First-principles data

DFT (r2SCAN) gives Ba2Ag3Ge [Pmm2] a Ba 5p electron count per atom (filled states) of 6.0, a barycentre of the filled part of the Ba 5p band referenced to the Fermi energy of -13.95 eV, an Ag 4d electron count per atom (filled states) of 9.9, a barycentre of the filled part of the Ag 4d band referenced to the Fermi energy of -4.89 eV, a Ge 4s electron count per atom (filled states) of 1.7 and a barycentre of the filled part of the Ge 4s band referenced to the Fermi energy of -8.00 eV. DFT (r2SCAN) gives BaVO2(PO4) [P2_1/c] an O 2p electron count per atom (filled states) of 4.9 and an oxygen 2p band centre (filled states only, valence band top at zero) of -2.46 eV. r2SCAN+U+rVV10 gives Li3MnBr6 [P2_1/c] a Mn 3d electron count per atom (filled states) of 5.1, a manganese 3d band centre (filled states only, valence band top at zero) of -3.74 eV, a Br 4p electron count per atom (filled states) of 5.6 and a bromine 4p band centre (filled states only, valence band top at zero) of -1.63 eV. DFT (r2SCAN) gives YAu3In [Pmmn] an Y 4d electron count per atom (filled states) of 2.1, a barycentre of the filled part of the Y 4d band referenced to the Fermi energy of -3.00 eV, an Au 5d electron count per atom (filled states) of 9.6, a barycentre of the filled part of the Au 5d band referenced to the Fermi energy of -4.89 eV, an In 5s electron count per atom (filled states) of 1.3 and a barycentre of the filled part of the In 5s band referenced to the Fermi energy of -5.96 eV. DFT (r2SCAN) predicts that RbGaCr2O8 [C2/m] has a Rb 4p electron count per atom (filled states) of 6.0, a rubidium 4p band centre (filled states only, valence band top at zero) of -7.96 eV, a Ga 4s electron count per atom (filled states) of 0.4, a gallium 4s band centre (filled states only, valence band top at zero) of -6.29 eV, a Ga 4p electron count per atom (filled states) of 0.7 and a gallium 4p band centre (filled states only, valence band top at zero) of -4.34 eV. DFT (r2SCAN) gives YZn4 [I4/mmm] an Y 4d electron count per atom (filled states) of 3.1, a barycentre of the filled part of the Y 4d band referenced to the Fermi energy of -2.57 eV, a Zn 3d electron count per atom (filled states) of 10 and a barycentre of the filled part of the Zn 3d band referenced to the Fermi energy of -7.86 eV. DFT (r2SCAN) gives Ca4P6N12S [I-43m] a P 3p electron count per atom (filled states) of 1.4, a phosphorus 3p band centre (filled states only, valence band top at zero) of -7.01 eV, a N 2p electron count per atom (filled states) of 4.5, a nitrogen 2p band centre (filled states only, valence band top at zero) of -3.24 eV, a S 3p electron count per atom (filled states) of 5.4 and a sulfur 3p band centre (filled states only, valence band top at zero) of -0.81 eV. r2SCAN+U gives UMo2O8 [Pban] a U 6d electron count per atom (filled states) of 1.5, a uranium 6d band centre (filled states only, valence band top at zero) of -4.77 eV, a U 5f electron count per atom (filled states) of 2.5, a uranium 5f band centre (filled states only, valence band top at zero) of -2.34 eV, a Mo 4d electron count per atom (filled states) of 3.4 and a molybdenum 4d band centre (filled states only, valence band top at zero) of -5.48 eV. r2SCAN+rVV10 predicts that KScGeBr6 [P-31c] has a Br 4p electron count per atom (filled states) of 5.4 and a bromine 4p band centre (filled states only, valence band top at zero) of -2.05 eV. DFT (r2SCAN) gives Au3InGaSn [P2_1/m] a Ga 4s electron count per atom (filled states) of 1.4, a barycentre of the filled part of the Ga 4s band referenced to the Fermi energy of -6.20 eV, a Ga 4p electron count per atom (filled states) of 2.0, a barycentre of the filled part of the Ga 4p band referenced to the Fermi energy of -4.34 eV, a Sn 5s electron count per atom (filled states) of 1.7 and a barycentre of the filled part of the Sn 5s band referenced to the Fermi energy of -6.97 eV. DFT (r2SCAN) predicts that LiMgGa4 [P-6m2] has a Ga 4s electron count per atom (filled states) of 1.1, a barycentre of the filled part of the Ga 4s band referenced to the Fermi energy of -6.53 eV, a Ga 4p electron count per atom (filled states) of 2.5 and a barycentre of the filled part of the Ga 4p band referenced to the Fermi energy of -3.03 eV. DFT (r2SCAN) predicts that Nb3Mn8In [Cm] has an In 5p electron count per atom (filled states) of 2.8 and a barycentre of the filled part of the In 5p band referenced to the Fermi energy of -3.29 eV. DFT (r2SCAN) predicts that Pt3GeBi2 [Cmcm] has a Pt 5d electron count per atom (filled states) of 9.0, a barycentre of the filled part of the Pt 5d band referenced to the Fermi energy of -3.54 eV, a Ge 4s electron count per atom (filled states) of 1.5, a barycentre of the filled part of the Ge 4s band referenced to the Fermi energy of -9.24 eV, a Ge 4p electron count per atom (filled states) of 2.7 and a barycentre of the filled part of the Ge 4p band referenced to the Fermi energy of -4.38 eV. DFT (r2SCAN) predicts that Ce2VCdAs2O2 [P-4m2] has a Cd 4d electron count per atom (filled states) of 9.9, a barycentre of the filled part of the Cd 4d band referenced to the Fermi energy of -9.70 eV, an As 4s electron count per atom (filled states) of 1.7, a barycentre of the filled part of the As 4s band referenced to the Fermi energy of -11.45 eV, an As 4p electron count per atom (filled states) of 4.1 and a barycentre of the filled part of the As 4p band referenced to the Fermi energy of -3.19 eV. DFT (r2SCAN) predicts that TiPd5In4 [P4/mmm] has a Ti 3d electron count per atom (filled states) of 2.7, a barycentre of the filled part of the Ti 3d band referenced to the Fermi energy of -2.42 eV, a Pd 4d electron count per atom (filled states) of 9.3, a barycentre of the filled part of the Pd 4d band referenced to the Fermi energy of -3.47 eV, an In 5s electron count per atom (filled states) of 1.0 and a barycentre of the filled part of the In 5s band referenced to the Fermi energy of -6.63 eV. r2SCAN+U gives CoRhNbO6 [P4_2nm] a Co 3d electron count per atom (filled states) of 7.1, a barycentre of the filled part of the Co 3d band referenced to the Fermi energy of -2.97 eV, a Rh 4d electron count per atom (filled states) of 7.0, a barycentre of the filled part of the Rh 4d band referenced to the Fermi energy of -3.50 eV, a Nb 4d electron count per atom (filled states) of 2.5 and a barycentre of the filled part of the Nb 4d band referenced to the Fermi energy of -4.88 eV. DFT (r2SCAN) predicts that Sc2MgCSb [P4/mmm] has a Sb 5p electron count per atom (filled states) of 4.2 and a barycentre of the filled part of the Sb 5p band referenced to the Fermi energy of -3.90 eV. DFT (r2SCAN) gives PdCu6Au [P4/mmm] a Pd 4d electron count per atom (filled states) of 9.5, a barycentre of the filled part of the Pd 4d band referenced to the Fermi energy of -3.09 eV, a Cu 3d electron count per atom (filled states) of 9.8, a barycentre of the filled part of the Cu 3d band referenced to the Fermi energy of -2.59 eV, an Au 5d electron count per atom (filled states) of 9.7 and a barycentre of the filled part of the Au 5d band referenced to the Fermi energy of -5.20 eV. DFT (r2SCAN) gives Hf2TiNiPd3As4 [Pm] a Pd 4d electron count per atom (filled states) of 9.2, a barycentre of the filled part of the Pd 4d band referenced to the Fermi energy of -3.84 eV, an As 4s electron count per atom (filled states) of 1.6, a barycentre of the filled part of the As 4s band referenced to the Fermi energy of -12.13 eV, an As 4p electron count per atom (filled states) of 3.8 and a barycentre of the filled part of the As 4p band referenced to the Fermi energy of -4.26 eV. r2SCAN+rVV10 predicts that Sr4SbPO [I4mm] has an O 2p electron count per atom (filled states) of 5.4 and an oxygen 2p band centre (filled states only, valence band top at zero) of -3.05 eV. r2SCAN+rVV10 gives Cs5PdAs2 [P6_3/mmc] a Cs 5p electron count per atom (filled states) of 5.9, a barycentre of the filled part of the Cs 5p band referenced to the Fermi energy of -10.21 eV, a Pd 4d electron count per atom (filled states) of 9.4, a barycentre of the filled part of the Pd 4d band referenced to the Fermi energy of -2.20 eV, an As 4s electron count per atom (filled states) of 1.8 and a barycentre of the filled part of the As 4s band referenced to the Fermi energy of -9.49 eV. DFT (r2SCAN) predicts that La3GaSi3 [Imm2] has a La 5d electron count per atom (filled states) of 2.2, a barycentre of the filled part of the La 5d band referenced to the Fermi energy of -1.94 eV, a La 4f electron count per atom (filled states) of 0.1, a barycentre of the filled part of the La 4f band referenced to the Fermi energy of -1.66 eV, a Ga 4s electron count per atom (filled states) of 1.0 and a barycentre of the filled part of the Ga 4s band referenced to the Fermi energy of -7.24 eV. r2SCAN+rVV10 predicts that SrYAgTeSe2 [Cmcm] has an Ag 4d electron count per atom (filled states) of 9.8, a silver 4d band centre (filled states only, valence band top at zero) of -4.48 eV, an Y 4d electron count per atom (filled states) of 1.8, a Te 5s electron count per atom (filled states) of 1.8, a tellurium 5s band centre (filled states only, valence band top at zero) of -11.05 eV and a Te 5p electron count per atom (filled states) of 4.9. DFT (r2SCAN) predicts that Y3Mg2Au3Zn [Amm2] has an Y 4d electron count per atom (filled states) of 2.3, a barycentre of the filled part of the Y 4d band referenced to the Fermi energy of -2.16 eV, an Au 5d electron count per atom (filled states) of 9.6, a barycentre of the filled part of the Au 5d band referenced to the Fermi energy of -5.18 eV, a Zn 3d electron count per atom (filled states) of 10 and a barycentre of the filled part of the Zn 3d band referenced to the Fermi energy of -7.28 eV. r2SCAN+rVV10 predicts that La4AsPS2 [P2/m] has a La 5d electron count per atom (filled states) of 2.0, a La 4f electron count per atom (filled states) of 0.2, a barycentre of the filled part of the La 4f band referenced to the Fermi energy of -2.41 eV, an As 4s electron count per atom (filled states) of 1.4, a barycentre of the filled part of the As 4s band referenced to the Fermi energy of -10.49 eV and an As 4p electron count per atom (filled states) of 3.7. DFT (r2SCAN) gives Ca2Au3Zn4Sn [P-4m2] a Sn 5p electron count per atom (filled states) of 3.7 and a barycentre of the filled part of the Sn 5p band referenced to the Fermi energy of -3.20 eV. DFT (r2SCAN) gives Li3BS3 [Pnma] a B 2p electron count per atom (filled states) of 2.3, a S 3p electron count per atom (filled states) of 4.9 and a sulfur 3p band centre (filled states only, valence band top at zero) of -1.88 eV. DFT (r2SCAN) predicts that NbPdZn2 [P4/mmm] has a Nb 4d electron count per atom (filled states) of 4.8, a barycentre of the filled part of the Nb 4d band referenced to the Fermi energy of -1.89 eV, a Pd 4d electron count per atom (filled states) of 9.5, a barycentre of the filled part of the Pd 4d band referenced to the Fermi energy of -3.19 eV, a Zn 3d electron count per atom (filled states) of 9.9 and a barycentre of the filled part of the Zn 3d band referenced to the Fermi energy of -7.28 eV. DFT (r2SCAN) gives Sc3PdSi3 [C2/m] a Sc 3d electron count per atom (filled states) of 1.9, a barycentre of the filled part of the Sc 3d band referenced to the Fermi energy of -1.92 eV, a Pd 4d electron count per atom (filled states) of 9.2, a barycentre of the filled part of the Pd 4d band referenced to the Fermi energy of -4.19 eV, a Si 3p electron count per atom (filled states) of 3.2 and a barycentre of the filled part of the Si 3p band referenced to the Fermi energy of -3.22 eV. r2SCAN+U predicts that CaLa2MnO6 [R-3] has an O 2p electron count per atom (filled states) of 4.9 and an oxygen 2p band centre (filled states only, valence band top at zero) of -1.76 eV. DFT (r2SCAN) gives GdY3Ni4 [Pm] a Ni 3d electron count per atom (filled states) of 8.9 and a barycentre of the filled part of the Ni 3d band referenced to the Fermi energy of -1.85 eV. DFT (r2SCAN) gives U3Ni5Al19 [Cmcm] an Al 3p electron count per atom (filled states) of 2.1 and a barycentre of the filled part of the Al 3p band referenced to the Fermi energy of -3.75 eV.